Calculated properties

We ran r²SCAN with HSE06 band edges on Sr on Zr's site in SrZrO3 (Pnma) (remark: further charges may be stable) and found that its emission FWHM at 300 K for electron capture in charge state -1 is 0.72 eV.
When Sn on In's site in Cu2InBSe4 (I-4) is calculated with r²SCAN with HSE06 band edges, the free-to-bound emission linewidth at 300 K (hole capture in charge state 0) is 0.29 eV.
We ran r²SCAN with HSE06 band edges on the Vac(O) defect in orthorhombic Mg1 O5 Sn2 (Cmcm) (site 8f at 0 0.05 0.12) (remark: further charges may be stable) and found that its free-to-bound emission linewidth at 300 K (hole capture in charge state +1) is 0.70 eV.
When the S(As) defect in orthorhombic As1 In1 S3 (Cmc2_1) is calculated with r²SCAN+rVV10 with HSE06 band edges, the emission FWHM at 300 K for electron capture in charge state 0 is 0.33 eV.
We ran r²SCAN with HSE06 band edges on the O(i) defect in rhombohedral Ga1 In1 O3 (R-3) and found that its emission FWHM at 300 K for electron capture in charge state +1 is 0.67 eV.
We ran r²SCAN with HSE06 band edges on the Vac(S) defect in 15R-zinc sulfide (site 3a at 0 0 0.58) and found that its free-to-bound emission linewidth at 300 K (hole capture in charge state +1) is 0.59 eV.
When the S(O) defect in alpha-quartz germanium dioxide is calculated with r²SCAN with HSE06 band edges (remark: further charges may be stable), the emission FWHM at 300 K for electron capture in charge state +1 is 0.61 eV.
When O vacancy in LiNbO2 (P63/mmc) is calculated with r²SCAN with HSE06 band edges, the free-to-bound emission linewidth at 300 K (hole capture in charge state -1) is 0.37 eV.